Computed values

r2SCAN+rVV10 run on Be3CdHgSe5 (P2_1) finished: crystallographic density D_x = 5.81 g/cm³, energy relative to competing phases = 37 meV atom⁻¹
r2SCAN run on Bi4Au4O4Se3S (Imm2) finished: crystallographic density D_x = 10.49 g/cm³, mean nearest-neighbour (NN) spacing = 2.410 Å, a-axis length = 5.663 Å, length of lattice vector b = 5.699 Å, lattice constant c = 19.20 Å, average distance d_avg from S to the 2 nearest atoms = 2.399 Å
r2SCAN+rVV10 run on Ta5Te2 (I4/mmm) finished: crystallographic density D_x = 12.99 g/cm³, energy relative to competing phases = -4 meV atom⁻¹, cohesion energy = 6.82 eV/atom, DOS at the Fermi level = 0.54 per eV per atom
r2SCAN run on a-Fe75P13Ta12 (remark: a learned potential made the glass) finished: dens. = 8.936 g/cm³, average coordination number = 12.455, mean bond distance = 2.621 Å, ΔE_form = -0.064 eV/atom
r2SCAN run on In5Rh2Co8Hf5 (I4/m) finished: crystallographic density D_x = 11.41 g/cm³, energy relative to competing phases = 4 meV atom⁻¹, cohesion energy = 5.04 eV/atom, DOS at the Fermi level = 0.29 per eV per atom
r2SCAN run on Rh3IrMo4 (I4/mmm) finished: crystallographic density D_x = 12.62 g/cm³, mean nearest-neighbour (NN) spacing = 2.734 Å, a-axis length = 5.468 Å, lattice constant c = 7.787 Å, average distance d_avg from Ir to the 12 nearest atoms = 2.740 Å, average distance d_avg from Rh to the 12 nearest atoms = 2.740 Å
a learned potential run on melt-quenched amorphous Al0.57Si0.38Ti0.05OxNy (N/(N+O) = 0.37) finished: dens. = 2.899 g/cm³, atomic density (N) = 84.553 atoms/nm³, average coordination number of the cations = 4.219
r2SCAN+rVV10 run on layered perovskite MoSr2O4 finished: crystallographic density D_x = 5.66 g/cm³, energy relative to competing phases = -6 meV atom⁻¹, cohesion energy = 5.85 eV/atom, DOS at the Fermi level = 0.14 per eV per atom
r2SCAN run on Ca3Y4F18 (I-43m) finished: crystallographic density D_x = 4.37 g/cm³, energy relative to competing phases = 70 meV atom⁻¹, cohesion energy = 5.87 eV/atom
PBEsol run on CrGd2O6 (I-42m) finished: crystallographic density D_x = 6.173 g/cm³, mean nearest-neighbour (NN) spacing = 1.933 Å, a-axis length = 4.084 Å, lattice constant c = 14.92 Å, average distance from the Cr site to its 4 nearest neighbors = 1.642 Å
r2SCAN+U run on Mo2WO6 (P-31m) finished: crystallographic density D_x = 7.72 g/cm³, energy relative to competing phases = 16 meV atom⁻¹
r2SCAN run on Ca3CdO4 (Cmmm) finished: crystallographic density D_x = 4.55 g/cm³, energy relative to competing phases = 1 meV atom⁻¹, cohesion energy = 5.07 eV/atom
r2SCAN+rVV10 run on melt-quenched amorphous Ga2O3-SnO2-HfO2 (41.2 mol% SnO2 and 11.8 mol% HfO2, balance Ga2O3) (remark: a learned potential made the glass) finished: dens. = 6.137 g/cm³, Young modulus = 125.112 GPa, average coordination number of the cations = 5.178, mean bond distance = 1.978 Å, ΔE_form = -2.068 eV/atom
r2SCAN run on BiSr2SbO2S3 (P-1), ordered, space group P-1, 60% unlike pairs finished: crystallographic density D_x = 5.166 g/cm³, mean nearest-neighbour (NN) spacing = 2.322 Å, a-axis length = 6.835 Å, length of lattice vector b = 7.918 Å, lattice constant c = 8.210 Å
r2SCAN run on KH2C10O8S4 (P-1) finished: crystallographic density D_x = 2.00 g/cm³
r2SCAN+U run on Cu2FeAlO5 (Cmcm) finished: crystallographic density D_x = 5.12 g/cm³, energy relative to competing phases = 278 meV atom⁻¹, DOS at the Fermi level = 0.23 per eV per atom
r2SCAN+rVV10 run on amorphous Zr64Al17Sr14La5 oxynitride with 38% N (remark: a learned potential made the glass) finished: mass density ρ_m = 5.02 g/cm³
r2SCAN run on Ba2YTaO6 (I4/m) finished: crystallographic density D_x = 7.05 g/cm³, energy relative to competing phases = -85 meV atom⁻¹, cohesion energy = 6.80 eV/atom
r2SCAN+U run on FeMnNi2H2Te2O12 (P2_1) finished: crystallographic density D_x = 5.72 g/cm³, energy relative to competing phases = 37 meV atom⁻¹
r2SCAN+U run on CoZn3YBaO7 (Cmc2_1) finished: crystallographic density D_x = 5.50 g/cm³
r2SCAN run on LaNa3N (P4/nmm) finished: crystallographic density D_x = 2.48 g/cm³, cohesion energy = 2.97 eV/atom, DOS at the Fermi level = 0.308 per eV per atom
PBEsol run on NiPd9Sb2 (P4/mmm) finished: crystallographic density D_x = 11.54 g/cm³, mean nearest-neighbour (NN) spacing = 2.731 Å, a-axis length = 3.945 Å, lattice constant c = 11.65 Å, average distance from the Sb site to its 12 nearest neighbors = 2.803 Å
r2SCAN run on Cu2ZnSiTeSe3 (Cm) finished: crystallographic density D_x = 5.42 g/cm³, energy relative to competing phases = 26 meV atom⁻¹, cohesion energy = 3.38 eV/atom
r2SCAN run on Zr8Hf3ScCsN16 (R3m) finished: crystallographic density D_x = 5.77 g/cm³, energy relative to competing phases = 50 meV atom⁻¹, cohesion energy = 6.76 eV/atom
r2SCAN+rVV10 run on melt-quenched amorphous HfO2-SiO2-Y2O3 (23.5 mol% SiO2 and 7 mol% Y2O3, balance HfO2) (remark: a learned potential made the glass) finished: mass density ρ_m = 7.34 g/cm³
r2SCAN run on Ti4Ir2Zn3 (C2/m) (remark: elastically unstable) finished: crystallographic density D_x = 9.19 g/cm³
r2SCAN run on La2Pd3AuAs4 (P-4m2) finished: crystallographic density D_x = 9.01 g/cm³
rev-vdW-DF2 run on Al2Mg2S5 (P-3m1) finished: crystallographic density D_x = 2.43 g/cm³, energy relative to competing phases = 33 meV atom⁻¹
r2SCAN run on ReMoV2 (Fm-3m) finished: crystallographic density D_x = 11.38 g/cm³, energy relative to competing phases = -12 meV atom⁻¹, cohesion energy = 5.95 eV/atom, DOS at the Fermi level = 0.46 per eV per atom
r2SCAN+rVV10 run on MoFeBi2O7 (Cc) finished: crystallographic density D_x = 7.69 g/cm³, energy relative to competing phases = 87 meV atom⁻¹, cohesion energy = 4.92 eV/atom
r2SCAN+rVV10 run on melt-quenched amorphous As10Ge32.5Se57.5 (remark: a learned potential made the glass) finished: mass density ρ_m = 4.41 g/cm³
r2SCAN run on GaNiTb (Pnma) finished: crystallographic density D_x = 8.95 g/cm³, energy relative to competing phases = -31 meV atom⁻¹, DOS at the Fermi level = 0.59 per eV per atom